First-principles data

Q: What does r2SCAN+D3(BJ) give for Hf3TiN4Br4 in Pm?
A: The unit-cell volume is 213.6 Å³ and the number of formula units Z is 1.

Task: estimate the MACE-MPA-0 (machine-learned potential) result for Cu1 Ir1 W2 in Fmmm.
Answer: unit-cell volume 232.9 Å³ and number of formula units Z 4

Q: What does r2SCAN give for PdTi15S32 in R3m?
A: The unit-cell volume (hexagonal axes) is 2840 Å³, the number of formula units Z is 3 and the volume per atom is 19.72 Å³.

Q: What does r2SCAN give for Cs2 Pd3 Se4 in Fmmm?
A: The unit-cell volume (36 atoms) is 1065 Å³ and the volume per atom is 29.57 Å³.

Q: What does Stillinger-Weber (force field) give for Cd2 S1 Se1 in Pmn2_1?
A: The unit-cell volume is 209.8 Å³ and the number of formula units Z is 2.

Task: estimate the PET-OMat-S (machine-learned potential) result for Cu1 Pd1 Rh1 Zr1 in Pmmm.
Answer: unit-cell volume (Z = 1) 61.45 Å³

Q: What does r2SCAN+rVV10 give for Hf2 O6 Te1 in P-31m?
A: The unit-cell volume is 114.8 Å³ and the number of atoms in the cell is 9.

Task: estimate the r2SCAN+rVV10 result for LaNi3Cu2 in P6/mmm.
Answer: unit-cell volume 85.60 Å³, number of formula units Z 1 and volume per atom 14.27 Å³

Q: What does LDA give for Mo1 Te4 W1 in P-6m2?
A: The unit-cell volume is 143.0 Å³, the number of atoms in the cell is 6 and the volume per atom is 23.84 Å³.

Task: estimate the PBEsol result for 4H-zinc sulfide.
Answer: unit-cell volume 153.9 Å³ and number of atoms in the cell 8

Q: What does PBEsol give for Ir1 Sc1 Ti1 in Pnma?
A: The unit-cell volume is 212.5 Å³ and the number of formula units Z is 4.

Task: estimate the HSE06+D3 result for Br2 H2 O1 S1 Zr2 in Pm.
Answer: unit-cell volume (8 atoms) 137.9 Å³